DFT-HSE06 gives rhombohedral Au1 Bi2 Ga1 (R3m, rhombohedral) a unit cell volume (hexagonal axes, 12 atoms) of 386.9 Å³. DFT-r2SCAN predicts that tetragonal Ba1 Cu4 O17 P4 Ti1 (P42<sub>1</sub>2, tetragonal) has a unit cell volume (Z = 2) of 659.3 Å³. PET-OMat-S+D3(BJ) (machine-learned potential) predicts that Na3AlP2 (C2/c) has a volume of the conventional unit cell (24 atoms) of 506.6 Å³. DFT-r2SCAN predicts that Ba2S3 (I41md) has a volume of the conventional unit cell (20 atoms) of 583.4 Å³ and a volume per atom of 29.17 Å³. DFT (LDA) gives CaAlNi4 (F-43m) a unit cell volume of 304.1 Å³ and a number of formula units Z of 4. MACE-MPA-0 (machine-learned potential) predicts that cubic In1 Se4 Ta4 Te4 (F-43m, cubic) has a unit cell volume (Z = 4) of 1394 Å³. SevenNet-0 (machine-learned potential) predicts that monoclinic Ba3 O2 S4 Sr3 (Cm, monoclinic) has a volume of the conventional unit cell of 648.7 Å³ and a number of formula units Z of 2. DFT-r2SCAN gives tetragonal Ge1 Hf3 O8 (P4/mmm, tetragonal) a unit cell volume (12 atoms) of 124.9 Å³.